1. tetragonal Al2CS [I-42d, tetragonal], compare: mixture: PBEsol GGA-PBEsol bandgap E_g 1.56 eV